Within PBEsol, FeCo2Ga3 (P4/mmm) is found to have a density of states within about 0.2 eV of the Fermi energy of 0.632 states/eV per atom, a spin polarization near the Fermi level of -27.07 % and a largest local magnetic moment (spin contribution) of 0.259 μ_B.
Ta5Ru (C2/m) (under uniaxial strain of -3% in the [010] direction) was studied in PBEsol, where its density of states within about 0.2 eV of the Fermi energy equals 0.704 states/eV per atom, its total energy per atom referenced to zero strain equals 10.68 meV/atom and its applied uniaxial stress (σ > 0 for tension) equals -6.839 GPa.